Simulation summary

Compound & Space group & System & Method & Result \\
\hline
V3B2(100)/strontium(10-11) junction & - & - & r²SCAN+rVV10 & work of separation W_sep 1.89 J m-2; smallest cross-interface atomic separation 2.73 Å; ΔΦ (V3B2 relative to Sr) 1.61 eV \\
Hf5Fe4In & P4/mmm & - & r2SCAN & formation energy from the elements -0.14 eV atom⁻¹ \\
trigonal Mo2VS4Te2 & P3m1, No. 156 & on the lattice of WMo2S4Te2 & LDA & net magnetization 0.06 μB/atom \\
orthorhombic Pt3Nb2(110) surface & Immm, No. 71 & outermost layer Pt3Nb2, subsurface Pt3Nb2 & r2SCAN & outward relaxation of surface Nb atoms relative to the slab center -0.07 Å; outward relaxation of surface Pt atoms relative to the slab center -0.03 Å \\